DFT results

Within r2SCAN, Ba<sub>6</sub>ZnIn<sub>5</sub> (Cmmm) is found to have a resistivity–mean free path product along the worst axis of 24.2 ×10⁻¹⁶ Ω m².
Within r2SCAN, Y<sub>2</sub>RuGa<sub>3</sub> (P6<sub>3</sub>/mmc) is found to have a resistivity–mean free path product along the worst axis of 34.8 ×10⁻¹⁶ Ω m².